| formula | symmetry | system | method | result |
|---|---|---|---|---|
| TiSi<sub>3</sub>C<sub>4</sub> | Pmm2, #25 | (001) in-plane biaxial strain of +1% | r²SCAN | first-shell Ti bond distance (max.) 2.043 angstrom; relative change in the (001) interplanar spacing -0.877 % |
| TiZrO4 | C2/m | +1.5% uniaxial strain along [001] | r²SCAN | first-shell Ti bond distance (max.) 2.189 angstrom; mean lateral strain ε<sub>lat</sub> -0.496 % |